Simulation summary

Pt3SnBi5 in #10 / r2SCAN+rVV10 / enthalpy of formation: -0.30 eV atom⁻¹
Mg2InNpO6 in #146 / r2SCAN / enthalpy of formation: -2.75 eV atom⁻¹
BaPbS2 in Pm / r2SCAN / enthalpy of formation: -1.56 eV atom⁻¹
Sr2Ga2S5 in Pbca / r2SCAN / enthalpy of formation: -1.61 eV atom⁻¹
Zn3In2Se6 in R3 / PBEsol / enthalpy of formation: -0.58 eV atom⁻¹
Ta3BN2 in Immm / r2SCAN / enthalpy of formation: -0.97 eV atom⁻¹
Sc4TiN5 in I4/m / PBEsol / enthalpy of formation: -2.05 eV atom⁻¹
Sc2N in #186 / PET-OMat-S (machine-learned potential) / enthalpy of formation: -1.30 eV atom⁻¹
RuBe3AlB in R3m / r2SCAN+rVV10 / enthalpy of formation: -0.42 eV atom⁻¹
Ba4Si3O10 in #139 / r2SCAN / enthalpy of formation: -2.80 eV atom⁻¹
Li2Mg8Ni in C2/m / r2SCAN / enthalpy of formation: -0.04 eV atom⁻¹
Rb3K3TeS2Se3 in R3 / PBEsol / enthalpy of formation: -0.90 eV atom⁻¹